DFT results

Task: estimate the r2SCAN+D3(BJ) result for monoclinic diphosphorus trisulfide (P2S3) (P21/c) (remark: doubtful: two programs disagree under rVV10).
Answer: unit cell volume (20 atoms) 451.8 Å³

Task: estimate the r2SCAN result for tetragonal MoPt2 (I4/mmm).
Answer: unit cell volume 91.26 Å³ and number of atoms in the cell 6

Task: estimate the PET-MAD-S 1.6 (machine-learned potential) result for monoclinic Zn3Sn3Se2Te4 (C2/m) (remark: doubtful: it relaxed to a cell whose proportions differ from the given one's by over 8%).
Answer: unit cell volume (Z = 2) 662.2 Å³ and volume per atom 27.59 Å³

Task: estimate the r2SCAN+SOC result for AlB2-type BaGa2 (P6/mmm).
Answer: unit cell volume (3 atoms) 86.58 Å³ and volume per atom 28.86 Å³

Q: What does r2SCAN+U+rVV10 give for rhombohedral TlMn3Br8 (R-3m)?
A: The unit cell volume (hexagonal axes, 36 atoms) is 1027 Å³.

Q: What does MACE-MPA-0 (machine-learned potential) give for monoclinic Ti8CoIr7Rh8 (P2)?
A: The unit cell volume (24 atoms) is 348.0 Å³.

Q: What does r2SCAN give for U2W3Si4 (P21/c)?
A: The unit cell volume (Z = 2) is 301.5 Å³ and the volume per atom is 16.75 Å³.

Task: estimate the CHGNet 0.3.0 (machine-learned potential) result for trigonal diniobium carbide (Nb2C) (P-3m1).
Answer: unit cell volume (Z = 1) 43.21 Å³

Q: What does HSEsol give for tetragonal Ca3MgSe4 (P4/mmm)?
A: The unit cell volume is 193.7 Å³, the number of formula units Z is 1 and the volume per atom is 24.21 Å³.

Q: What does PBEsol give for orthorhombic CSi7 (Amm2)?
A: The unit cell volume (16 atoms) is 277.7 Å³.

Q: What does r2SCAN give for rhombohedral Mg4Pd5Bi4 (R3m)?
A: The unit cell volume (hexagonal axes) is 827.6 Å³, the number of formula units Z is 3 and the volume per atom is 21.22 Å³.

Q: What does r2SCAN+rVV10 give for Cr2Te2ICl (Pmm2)?
A: The unit cell volume is 163.8 Å³, the number of formula units Z is 1 and the volume per atom is 27.30 Å³.